Simulation summary

formula & space group & system & method & remark & substitution energy [eV] \\
\hline
Sr$_6$NbO$_8$ & I4/mmm & N substitutional on O (NO) (6-fold site), on 1 of 16 sublattice sites & SevenNet-l3i5 (machine-learned potential) & - & 3.28 \\
Co$_2$AlSi$_2$ & P$\bar{3}$m1 & In substitutional on Al (InAl), on 1 of 9 sublattice sites & r²SCAN+rVV10+SOC & - & 2.13 \\
4Hb-tantalum(IV) sulfide & - & Cd substitutional on Ta (CdTa) (site 2 of 2), on 1 of 12 sublattice sites & r²SCAN+SOC & doubtful: it includes the strain energy of another functional's geometry & 3.63 \\
TiMnO$_4$ & P2$_1$/c & P substitutional on O (PO) (next to 1 Mn and 2 Ti), on 1 of 24 sublattice sites & GGA-PBEsol & doubtful: the cell isn't fully relaxed & 4.08 \\
Co$_5$B$_2$Si & Fmmm & Fe substitutional on Co (FeCo) (3-fold site), on 1 of 20 sublattice sites & HSE06 hybrid DFT & doubtful: the cells may be in different spin or electronic states, so their differences needn't come from the stated change & -0.20 \\
ferroelectric lithium metatantalate & R3c & Al substitutional on Ta (AlTa), on 1 of 8 sublattice sites & MACE-MPA-0 (machine-learned potential) & - & 4.54 \\
Mg$_4$LaY & F$\bar{4}$3m & Li substitutional on Mg (LiMg), on 1 of 32 sublattice sites & r²SCAN+SOC & doubtful: it includes the strain energy of another functional's geometry & 0.28 \\
LiC$_2$HO$_2$ & P$\bar{1}$ & N substitutional on O (NO) (site 2 of 2), on 1 of 16 sublattice sites & r2SCAN meta-GGA & - & 4.30 \\